Simulation summary

We ran the RPA on formation and cohesion (on r2SCAN's orbitals) on orthorhombic GeS and found that its E_coh (RPA) is 3.55 eV/atom. In the lab, it shows a cohesive energy of 715 kJ/mol (heats of formation).
When CaP [P-62m] is calculated with the RPA on formation and cohesion (on r2SCAN's orbitals), the E_coh (RPA) is 3.66 eV/atom and the formation energy E_f at the RPA level is -1.21 eV/atom.